Simulation summary

PdSn (space group P6_3/mmc)
functional: HISS
volume of the conventional unit cell: 79.43 Å³
number of formula units Z: 2